Computed values

F<sub>7</sub>H<sub>12</sub>N<sub>5</sub>ORuSi [Pc, #7] was studied in r2SCAN+rVV10, where its N 2p PDOS per atom integrated over occupied states equals 3.9, its DOS-weighted average of E − E<sub>VBM</sub> over occupied N 2p states equals -5.65 eV, its H 1s PDOS per atom integrated over occupied states equals 0.4, its DOS-weighted average of E − E<sub>VBM</sub> over occupied H 1s states equals -6.64 eV, its F 2p PDOS per atom integrated over occupied states equals 5.7 and its DOS-weighted average of E − E<sub>VBM</sub> over occupied F 2p states equals -3.57 eV.
InO<sub>6</sub>V<sub>2</sub> [C2, #5] was studied in r2SCAN+U, where its O 2p PDOS per atom integrated over occupied states equals 4.8 and its DOS-weighted average of E − E<sub>VBM</sub> over occupied O 2p states equals -3.78 eV.
Within r²SCAN, CdClS<sub>2</sub>Sb [Pnma, #62] is found to have a Cd 4d PDOS per atom integrated over occupied states of 10, a DOS-weighted average of E − E<sub>VBM</sub> over occupied Cd 4d states of -7.74 eV, a Sb 5s PDOS per atom integrated over occupied states of 1.9, a DOS-weighted average of E − E<sub>VBM</sub> over occupied Sb 5s states of -7.84 eV, a Sb 5p PDOS per atom integrated over occupied states of 2.3 and a S 3p PDOS per atom integrated over occupied states of 4.8.
Within r2SCAN+rVV10, Y6GaSe4 [Cmcm] is found to have an Y 4d PDOS per atom integrated over occupied states of 2.1, a barycentre of the filled part of the Y 4d band referenced to the Fermi energy of -2.84 eV, a Ga 4s PDOS per atom integrated over occupied states of 1.2, a barycentre of the filled part of the Ga 4s band referenced to the Fermi energy of -6.20 eV, a Ga 4p PDOS per atom integrated over occupied states of 2.6 and a barycentre of the filled part of the Ga 4p band referenced to the Fermi energy of -1.63 eV.
YAl5 [P6322] was studied in r²SCAN, where its Y 4d PDOS per atom integrated over occupied states equals 2.4, its barycentre of the filled part of the Y 4d band referenced to the Fermi energy equals -2.28 eV, its Al 3p PDOS per atom integrated over occupied states equals 2.1 and its barycentre of the filled part of the Al 3p band referenced to the Fermi energy equals -3.80 eV.
Within r²SCAN, AlCo<sub>8</sub>Sc<sub>3</sub> [R3m, #160] is found to have a Sc 3d PDOS per atom integrated over occupied states of 2.0, a barycentre of the filled part of the Sc 3d band referenced to the Fermi energy of -2.32 eV, a Co 3d PDOS per atom integrated over occupied states of 7.8, a barycentre of the filled part of the Co 3d band referenced to the Fermi energy of -2.65 eV, an Al 3p PDOS per atom integrated over occupied states of 2.6 and a barycentre of the filled part of the Al 3p band referenced to the Fermi energy of -3.58 eV.
Within r²SCAN, AlCNbTi [P-6m2, #187] is found to have a C 2p PDOS per atom integrated over occupied states of 3.2 and a barycentre of the filled part of the C 2p band referenced to the Fermi energy of -4.03 eV.
Within r²SCAN, Ge<sub>4</sub>La<sub>3</sub>Ni<sub>2</sub>Pd<sub>2</sub> [Immm, #71] is found to have a Pd 4d PDOS per atom integrated over occupied states of 9.3, a barycentre of the filled part of the Pd 4d band referenced to the Fermi energy of -3.37 eV, a Ge 4s PDOS per atom integrated over occupied states of 1.4, a barycentre of the filled part of the Ge 4s band referenced to the Fermi energy of -8.80 eV, a Ge 4p PDOS per atom integrated over occupied states of 3.0 and a barycentre of the filled part of the Ge 4p band referenced to the Fermi energy of -2.77 eV.
Within r²SCAN, Ca6Ga2NF [Fm-3m] is found to have a Ga 4s PDOS per atom integrated over occupied states of 1.6, a barycentre of the filled part of the Ga 4s band referenced to the Fermi energy of -5.56 eV, a Ga 4p PDOS per atom integrated over occupied states of 3.5, a barycentre of the filled part of the Ga 4p band referenced to the Fermi energy of -0.86 eV, a N 2p PDOS per atom integrated over occupied states of 4.9 and a barycentre of the filled part of the N 2p band referenced to the Fermi energy of -2.78 eV.
Within r²SCAN, Ga<sub>2</sub>IrRhY<sub>2</sub> [Pmc2<sub>1</sub>, #26] is found to have a Ga 4s PDOS per atom integrated over occupied states of 1.2, a barycentre of the filled part of the Ga 4s band referenced to the Fermi energy of -6.92 eV, a Ga 4p PDOS per atom integrated over occupied states of 2.2 and a barycentre of the filled part of the Ga 4p band referenced to the Fermi energy of -2.78 eV.
Ti2NbAs2 [P4/mbm] was studied in r²SCAN, where its As 4p PDOS per atom integrated over occupied states equals 3.7 and its barycentre of the filled part of the As 4p band referenced to the Fermi energy equals -4.54 eV.
BaCu2Si [Cmcm] was studied in r²SCAN, where its Ba 5p PDOS per atom integrated over occupied states equals 6.0, its barycentre of the filled part of the Ba 5p band referenced to the Fermi energy equals -14.11 eV, its Cu 3d PDOS per atom integrated over occupied states equals 9.7, its barycentre of the filled part of the Cu 3d band referenced to the Fermi energy equals -3.39 eV, its Si 3p PDOS per atom integrated over occupied states equals 3.8 and its barycentre of the filled part of the Si 3p band referenced to the Fermi energy equals -3.12 eV.